zinc-blende AlAs, ε_biax = -1.5% in the (001) plane by PBE+D3(BJ) → energy relative to the unstrained structure 3.628 meV atom⁻¹, average in-plane stress (tensile positive) -1.711 GPa
trigonal TlGaSSe [P3m1, #156], +2.25% (0001) biaxial strain, out-of-plane dimension fixed by PET-OMAD-S+D3(BJ) (machine-learned potential) → energy relative to the unstrained structure 7.299 meV atom⁻¹, average in-plane stress (tensile positive) 2.072 GPa